According to rev-vdW-DF2, AlTe (R-3m, rhombohedral) has a cell volume V (hexagonal axes, 12 atoms) of 377.2 Å³.

At the GGA-PBEsol level, MgHgS2 (R3m, rhombohedral) shows a cell volume V (hexagonal axes) of 287.5 Å³ and a number of formula units Z of 3.

At the r2SCAN meta-GGA level, W3RhB3 (Cmcm) shows a cell volume V of 305.8 Å³ and a number of atoms in the cell of 28.

At the GGA-PBE level, TiMo2NbO8 (Pmmm) shows a cell volume V of 135.6 Å³, a number of formula units Z of 1 and a volume per atom of 11.30 Å³.

At the MACE-MPA-0 (machine-learned potential) level, Sr4CuAuBi2 (P4/mmm, tetragonal) shows a cell volume V (8 atoms) of 256.2 Å³ and a volume per atom of 32.03 Å³.

At the r2SCAN+rVV10 level, CaRuO4 (Pbcn, orthorhombic) shows a cell volume V (24 atoms) of 309.6 Å³.

According to r2SCAN+rVV10, ThCCl (C2/m, monoclinic) has a cell volume V (Z = 4) of 259.9 Å³ and a volume per atom of 21.66 Å³.

According to BLYP, Ni2Ge (P63/mmc, hexagonal) has a cell volume V of 76.25 Å³ and a number of atoms in the cell of 6.

At the GGA-PBEsol level, NbAl6 (C2/m, monoclinic) shows a cell volume V (14 atoms) of 229.3 Å³.

At the DFT-LDA level, ZnSe2 (P-3m1, trigonal) shows a cell volume V of 56.31 Å³, a number of formula units Z of 1 and a volume per atom of 18.77 Å³.

According to MACE-MPA-0 (machine-learned potential), U2PdC2 (I4/mmm, tetragonal) has a cell volume V of 153.3 Å³, a number of formula units Z of 2 and a volume per atom of 15.33 Å³.

According to r2SCAN+D4, SbAsClF7 (P-1) has a cell volume V (20 atoms) of 341.6 Å³.

At the GGA-PBEsol level, wurtzite MgS shows a cell volume V of 90.04 Å³, a number of atoms in the cell of 4 and a volume per atom of 22.51 Å³.

According to MACE-MPA-0+D3(BJ) (machine-learned potential), perovskite YGaO3 (Pnma) has a cell volume V (Z = 4) of 223.4 Å³.

According to GGA-PBE, TaNbCN (R3m, rhombohedral) has a cell volume V (hexagonal axes) of 133.5 Å³ and a number of formula units Z of 3.

At the r2SCAN meta-GGA level, V2WMoC3 (Cm, monoclinic) shows a cell volume V of 147.7 Å³ and a number of formula units Z of 2.